compound  space group  theory  result
orthorhombic NiZr2N  Cmcm, no. 63  DFT-r2SCAN  states at the Fermi level per eV per atom of its element (Zr 4d) 0.61; states at the Fermi level per eV per atom of its element (Ni 3d) 0.37; states at the Fermi level per eV per atom of its element (N 2p) 0.10
tetragonal Rh3NbTa2  P4/mmm, no. 123  DFT-r2SCAN  states at the Fermi level per eV per atom of its element (Ta 5d) 0.89; states at the Fermi level per eV per atom of its element (Nb 4d) 0.91; states at the Fermi level per eV per atom of its element (Rh 4d) 0.38
trigonal Eu2KCl6  P-31m, no. 162  r2SCAN+rVV10  states at the Fermi level per eV per atom of its element (Eu 5d) 0.003; states at the Fermi level per eV per atom of its element (Eu 4f) 4.43; states at the Fermi level per eV per atom of its element (Cl 3p) 0.075
orthorhombic GaSc4SbN  Cmcm, no. 63  DFT-r2SCAN  states at the Fermi level per eV per atom of its element (Sc 3d) 0.86; states at the Fermi level per eV per atom of its element (Ga 4s) 0.013; states at the Fermi level per eV per atom of its element (Ga 4p) 0.18; states at the Fermi level per eV per atom of its element (Sb 5s) 0.008; states at the Fermi level per eV per atom of its element (Sb 5p) 0.056; states at the Fermi level per eV per atom of its element (N 2p) 0.039
Pa2MoSi2  P4/mbm  DFT-r2SCAN  states at the Fermi level per eV per atom of its element (Pa 6d) 0.42; states at the Fermi level per eV per atom of its element (Pa 5f) 1.28; states at the Fermi level per eV per atom of its element (Mo 4d) 0.65; states at the Fermi level per eV per atom of its element (Si 3p) 0.10
FePd6Zn5  C2/m  DFT-r2SCAN  states at the Fermi level per eV per atom of its element (Fe 3d) 0.93; states at the Fermi level per eV per atom of its element (Pd 4d) 0.12; states at the Fermi level per eV per atom of its element (Zn 3d) 0.005
La2NiPt6B  R-3m  DFT-r2SCAN  states at the Fermi level per eV per atom of its element (La 5d) 0.26; states at the Fermi level per eV per atom of its element (La 4f) 0.035; states at the Fermi level per eV per atom of its element (Ni 3d) 0.77; states at the Fermi level per eV per atom of its element (Pt 5d) 0.23; states at the Fermi level per eV per atom of its element (B 2p) 0.30
Fe5Pd2Pt5  C2/m  DFT-r2SCAN  states at the Fermi level per eV per atom of its element (Fe 3d) 0.59; states at the Fermi level per eV per atom of its element (Pd 4d) 0.39; states at the Fermi level per eV per atom of its element (Pt 5d) 0.35
cubic RuMg23Y6  Fm-3m, no. 225  DFT-r2SCAN  states at the Fermi level per eV per atom of its element (Y 4d) 1.43; states at the Fermi level per eV per atom of its element (Ru 4d) 0.31
orthorhombic InPt2RhY3Ge2  Amm2, no. 38  DFT-r2SCAN  states at the Fermi level per eV per atom of its element (Y 4d) 0.49; states at the Fermi level per eV per atom of its element (Rh 4d) 0.35; states at the Fermi level per eV per atom of its element (Pt 5d) 0.15; states at the Fermi level per eV per atom of its element (In 5s) 0.013; states at the Fermi level per eV per atom of its element (In 5p) 0.46; states at the Fermi level per eV per atom of its element (Ge 4s) 0.016
monoclinic In7Pd4Y3  C2/m, no. 12  DFT-r2SCAN  states at the Fermi level per eV per atom of its element (Y 4d) 0.69; states at the Fermi level per eV per atom of its element (Pd 4d) 0.17; states at the Fermi level per eV per atom of its element (In 5s) 0.044; states at the Fermi level per eV per atom of its element (In 5p) 0.36
tetragonal Ga4Ag8Y  I4/mmm, no. 139  DFT-r2SCAN  states at the Fermi level per eV per atom of its element (Y 4d) 1.04; states at the Fermi level per eV per atom of its element (Ag 4d) 0.051; states at the Fermi level per eV per atom of its element (Ga 4s) 0.065; states at the Fermi level per eV per atom of its element (Ga 4p) 0.32
tetragonal Al2AuNi  P4/mmm, no. 123  DFT-r2SCAN  states at the Fermi level per eV per atom of its element (Ni 3d) 0.25; states at the Fermi level per eV per atom of its element (Au 5d) 0.060; states at the Fermi level per eV per atom of its element (Al 3p) 0.19
monoclinic InAgBr5  C2/c, no. 15  r2SCAN+rVV10  states at the Fermi level per eV per atom of its element (Ag 4d) 0.22; states at the Fermi level per eV per atom of its element (In 5s) 0.001; states at the Fermi level per eV per atom of its element (In 5p) 0.003; states at the Fermi level per eV per atom of its element (Br 4p) 0.14
hexagonal In6Au4Ba  P-6m2, no. 187  DFT-r2SCAN  states at the Fermi level per eV per atom of its element (Ba 5d) 0.35; states at the Fermi level per eV per atom of its element (Au 5d) 0.076; states at the Fermi level per eV per atom of its element (In 5s) 0.11; states at the Fermi level per eV per atom of its element (In 5p) 0.32
tetragonal AlMoFe2  P4/mmm, no. 123  DFT-r2SCAN  states at the Fermi level per eV per atom of its element (Fe 3d) 0.76; states at the Fermi level per eV per atom of its element (Mo 4d) 0.76; states at the Fermi level per eV per atom of its element (Al 3p) 0.15
orthorhombic Rh2CaB2  Fddd, no. 70  DFT-r2SCAN  states at the Fermi level per eV per atom of its element (Ca 3d) 0.12; states at the Fermi level per eV per atom of its element (Rh 4d) 0.15; states at the Fermi level per eV per atom of its element (B 2p) 0.14
rhombohedral AmCsTe2  R-3m, no. 166  r2SCAN+rVV10  states at the Fermi level per eV per atom of its element (Am 6d) 0.10; states at the Fermi level per eV per atom of its element (Am 5f) 1.94; states at the Fermi level per eV per atom of its element (Te 5s) 0.004; states at the Fermi level per eV per atom of its element (Te 5p) 0.46
tetragonal Sn4InIr3Ba2  P-4m2, no. 115  DFT-r2SCAN  states at the Fermi level per eV per atom of its element (Ba 5d) 0.59; states at the Fermi level per eV per atom of its element (Ir 5d) 0.86; states at the Fermi level per eV per atom of its element (In 5s) 0.057; states at the Fermi level per eV per atom of its element (In 5p) 0.25; states at the Fermi level per eV per atom of its element (Sn 5s) 0.038; states at the Fermi level per eV per atom of its element (Sn 5p) 0.53
Ca4PdAg3  P4/mmm  DFT-r2SCAN  states at the Fermi level per eV per atom of its element (Ca 3d) 0.64; states at the Fermi level per eV per atom of its element (Pd 4d) 0.073; states at the Fermi level per eV per atom of its element (Ag 4d) 0.027
tetragonal Pd2MgLa3  P4/mmm, no. 123  DFT-r2SCAN  states at the Fermi level per eV per atom of its element (La 5d) 1.09; states at the Fermi level per eV per atom of its element (La 4f) 0.12; states at the Fermi level per eV per atom of its element (Pd 4d) 0.20
Ag5Au6Zn  Cmmm  DFT-r2SCAN  states at the Fermi level per eV per atom of its element (Ag 4d) 0.042; states at the Fermi level per eV per atom of its element (Au 5d) 0.089; states at the Fermi level per eV per atom of its element (Zn 3d) 0.004
triclinic PdRuLa3  P-1, no. 2  DFT-r2SCAN  states at the Fermi level per eV per atom of its element (La 5d) 0.86; states at the Fermi level per eV per atom of its element (La 4f) 0.074; states at the Fermi level per eV per atom of its element (Ru 4d) 0.30; states at the Fermi level per eV per atom of its element (Pd 4d) 0.11
monoclinic CuNiZr2  Pm, no. 6  DFT-r2SCAN  states at the Fermi level per eV per atom of its element (Zr 4d) 1.09; states at the Fermi level per eV per atom of its element (Ni 3d) 0.46; states at the Fermi level per eV per atom of its element (Cu 3d) 0.15
monoclinic Au2Pd8Mg  C2/m, no. 12  DFT-r2SCAN  states at the Fermi level per eV per atom of its element (Pd 4d) 1.15; states at the Fermi level per eV per atom of its element (Au 5d) 0.27
orthorhombic BiLa4NTe  Cmcm, no. 63  r2SCAN+rVV10  states at the Fermi level per eV per atom of its element (La 5d) 0.81; states at the Fermi level per eV per atom of its element (La 4f) 0.087; states at the Fermi level per eV per atom of its element (Bi 6s) 0.007; states at the Fermi level per eV per atom of its element (Bi 6p) 0.083; states at the Fermi level per eV per atom of its element (N 2p) 0.13; states at the Fermi level per eV per atom of its element (Te 5s) 0.016
Zr2InBi2  P4/mbm  r2SCAN+rVV10  states at the Fermi level per eV per atom of its element (Zr 4d) 0.89; states at the Fermi level per eV per atom of its element (In 5s) 0.014; states at the Fermi level per eV per atom of its element (In 5p) 0.48; states at the Fermi level per eV per atom of its element (Bi 6s) 0.014; states at the Fermi level per eV per atom of its element (Bi 6p) 0.16
monoclinic Ga3Cu2Ca4  C2/m, no. 12  DFT-r2SCAN  states at the Fermi level per eV per atom of its element (Ca 3d) 0.48; states at the Fermi level per eV per atom of its element (Cu 3d) 0.11; states at the Fermi level per eV per atom of its element (Ga 4s) 0.045; states at the Fermi level per eV per atom of its element (Ga 4p) 0.50
orthorhombic SnGa2Pd8  Immm, no. 71  DFT-r2SCAN  states at the Fermi level per eV per atom of its element (Pd 4d) 0.23; states at the Fermi level per eV per atom of its element (Ga 4s) 0.073; states at the Fermi level per eV per atom of its element (Ga 4p) 0.32; states at the Fermi level per eV per atom of its element (Sn 5s) 0.092; states at the Fermi level per eV per atom of its element (Sn 5p) 0.32
orthorhombic BiCuTi  Pmma, no. 51  r2SCAN+rVV10  states at the Fermi level per eV per atom of its element (Ti 3d) 0.97; states at the Fermi level per eV per atom of its element (Cu 3d) 0.13; states at the Fermi level per eV per atom of its element (Bi 6s) 0.027; states at the Fermi level per eV per atom of its element (Bi 6p) 0.31
tetragonal Ru2ScGe2  I4/mmm, no. 139  DFT-r2SCAN  states at the Fermi level per eV per atom of its element (Sc 3d) 0.75; states at the Fermi level per eV per atom of its element (Ru 4d) 0.63; states at the Fermi level per eV per atom of its element (Ge 4s) 0.033; states at the Fermi level per eV per atom of its element (Ge 4p) 0.16
tetragonal Mn2Nd2BaO7  I4/mmm, no. 139  r2SCAN+U  states at the Fermi level per eV per atom of its element (Ba 5d) 0.002; states at the Fermi level per eV per atom of its element (Nd 5d) 0.007; states at the Fermi level per eV per atom of its element (Mn 3d) 0.23; states at the Fermi level per eV per atom of its element (O 2p) 0.058